Crystal & System & Theory & Remark & Result \\
\hline
Pnma Cr3C2(001) on I41/a BaWO4(001) & - & r²SCAN+rVV10 with HSE06 band edges & this method failed a lab check: a barrier's change between two metals on one substrate & E$_c$ − E$_F$ at the interface 1.61 eV; E$_F$ − E$_v$ at the interface 4.61 eV \\
CuZn(110) on Ga2O3(010) (β-gallia structure) & - & r²SCAN+rVV10 with HSE06 band edges & - & E$_c$ − E$_F$ at the interface 1.58 eV \\
Cd$_2$SeTe(001)–ScNi$_2$Ga interface & - & r²SCAN with HSE06 band edges & this method failed its lab check & E$_c$ − E$_F$ at the interface -0.36 eV; E$_F$ − E$_v$ at the interface 1.46 eV \\
ZnTe(001)–VIr interface & - & r²SCAN with HSE06 band edges & this method failed its lab check & E$_c$ − E$_F$ at the interface 1.57 eV; E$_F$ − E$_v$ at the interface 0.39 eV \\
ScIr on AlGaN2(0001) & - & r²SCAN with HSE06 band edges & this method failed its lab check & E$_c$ − E$_F$ at the interface 1.66 eV; E$_F$ − E$_v$ at the interface 2.53 eV \\
Fm-3m Co2FeAl(111) on Fm-3m K2SnCl6(111) & - & r²SCAN+rVV10 with HSE06 band edges & this method failed a lab check: a barrier's change between two metals on one substrate & E$_c$ − E$_F$ at the interface -0.27 eV; E$_F$ − E$_v$ at the interface 3.97 eV \\
Ru(0001) in contact with MgSiN$_2$(100) & - & r²SCAN+rVV10 with HSE06 band edges & - & E$_c$ − E$_F$ at the interface 3.13 eV \\
Sn(100) in contact with CaTiO$_3$(100) & - & r²SCAN+rVV10 with HSE06 band edges & - & E$_c$ − E$_F$ at the interface 0.18 eV \\
Pt(001) in contact with ScPO$_4$(100) & - & r²SCAN+rVV10 with HSE06 band edges & - & E$_c$ − E$_F$ at the interface 2.94 eV \\
HfSi on Si(111), with segregated Ca & - & r²SCAN with HSE06 band edges & this method failed its lab check & E$_c$ − E$_F$ at the interface 0.44 eV; E$_F$ − E$_v$ at the interface 0.68 eV \\
VZn3 on ZnO(000-1) & - & r²SCAN with HSE06 band edges & this method failed its lab check & E$_c$ − E$_F$ at the interface 0.50 eV; E$_F$ − E$_v$ at the interface 2.00 eV \\
film of cubic PrHg(110) on cubic BN(110) & - & r²SCAN+rVV10 with HSE06 band edges & this method failed a lab check: a barrier's change between two metals on one substrate; 4f levels left out & E$_c$ − E$_F$ at the interface 2.43 eV; E$_F$ − E$_v$ at the interface 3.36 eV \\
monolayer WSe$_2$/ZrSiTe & - & r²SCAN+rVV10 with HSE06 band edges & this method failed a lab check: a barrier's change between two contacts, against spectra & E$_c$ − E$_F$ at the interface 1.418 eV; E$_F$ − E$_v$ at the interface 0.332 eV \\
IrSn2 on AlSb(110) & - & r²SCAN with HSE06 band edges & this method failed its lab check & E$_c$ − E$_F$ at the interface 1.08 eV; E$_F$ − E$_v$ at the interface 0.49 eV \\
In$_2$AsP(001)–Pd$_2$Si interface & - & r²SCAN with HSE06 band edges & this method failed a lab check: a barrier's change between two contacts on one III–V crystal; this method failed a lab check: a barrier's change between two nitrides or other such compounds on Si or Ge & E$_c$ − E$_F$ at the interface -0.0318 eV; E$_F$ − E$_v$ at the interface 0.783 eV \\
film of hexagonal TaSi$_2$(10$\bar{1}$0) on monoclinic Cu$_2$SiSe$_3$(010) & - & r²SCAN+rVV10 with HSE06 band edges & this method failed a lab check: a barrier's change between two metals on one substrate & E$_c$ − E$_F$ at the interface 0.836 eV; E$_F$ − E$_v$ at the interface 0.577 eV \\
ZnO(0001)–TiNi$_3$ interface & - & r²SCAN with HSE06 band edges & this method failed its lab check & E$_c$ − E$_F$ at the interface -1.07 eV; E$_F$ − E$_v$ at the interface 3.57 eV \\
Pm-3m SmRh(100) on P3121 GeO2(10-11), fit 2 & - & r²SCAN+rVV10 with HSE06 band edges & this method failed a lab check: a barrier's change between two metals on one substrate; 4f levels left out & E$_c$ − E$_F$ at the interface 0.343 eV; E$_F$ − E$_v$ at the interface 5.09 eV \\
film of cubic NbRh$_3$(100) on monoclinic As$_2$Te$_3$(001) & - & r²SCAN+rVV10 with HSE06 band edges & this method failed a lab check: a barrier's change between two metals on one substrate & E$_c$ − E$_F$ at the interface -0.06 eV; E$_F$ − E$_v$ at the interface 0.72 eV \\
monolayer MoSSe (Se side down)/Al(111) & - & r²SCAN+rVV10 with HSE06 band edges & this method failed a lab check: a barrier's change between two contacts, against spectra & E$_c$ − E$_F$ at the interface 0.695 eV; E$_F$ − E$_v$ at the interface 1.252 eV \\
PtSi(001)/Si(001) interface with Mo substituted for Pt & 0.84×10¹⁴ per cm² & hybrid DFT (HSE06) & an idealized interface; the same calculation in r2SCAN failed its lab check & Schottky barrier height for electrons 0.86 eV; valence-band Schottky barrier 0.29 eV \\